GGA-PBE gives B1 ZrN a cell volume of 98.12 Å³ and a number of atoms in the cell of 8.

r2SCAN meta-GGA predicts that BaRh5Ge3 [Cmcm, #63] has a cell volume (36 atoms) of 642.6 Å³.

RPBE predicts that ordered Hf0.5Ti0.5O2 [Pc, #7] has a cell volume of 135.7 Å³ and a number of atoms in the cell of 12.

r2SCAN meta-GGA gives Sr2Rh3IrSb4 [P-4m2, #115] a cell volume of 220.8 Å³ and a number of formula units Z of 1.